## ZrVSi (P4/nmm)
r²SCAN results
hydrostatic bulk modulus: 153 GPa

## V8Mn (I4/mmm)
r²SCAN results
hydrostatic bulk modulus: 138 GPa

## RhTaB (Cmcm, No. 63)
r²SCAN results
hydrostatic bulk modulus: 265 GPa

## W10O29 (P2/m, No. 10)
r²SCAN+U results
hydrostatic bulk modulus: 168 GPa

## NiPtSe4 (P2/m)
r²SCAN+rVV10 results
hydrostatic bulk modulus: 40.8 GPa

## VBiPbO5 (C2/m, No. 12)
r²SCAN results
hydrostatic bulk modulus: 60.2 GPa

## SbO(PO4) (P212121)
r²SCAN results
hydrostatic bulk modulus: 76.9 GPa

## Ir5Ta3 (Cmmm, No. 65)
r²SCAN results
hydrostatic bulk modulus: 307 GPa